formula & method & CBM of the second layer relative to the first layer [eV] & VBM of the first layer relative to the second layer [eV] & theoretical E$_g$(first layer) [eV] & theoretical E$_g$(second layer) [eV] \\
\hline
Al$_{0.125}$Ga$_{0.875}$Sb/In$_{0.125}$Al$_{0.875}$Sb interface on GaSb(001) & HSE06+SOC & 0.361 & 0.275 & 0.716 & 1.35 \\